We ran VASP (PBEsol, Makov-Payne) on HfO<sub>2</sub> with a vacant four-coordinated site next to niobium and aluminum under Δμ(O) = −4 eV conditions and found that its thermal depth of the first trapped electron is 1.58 eV, its lattice relaxation energy for the first electron is 0.951 eV and its U_eff is 0.391 eV.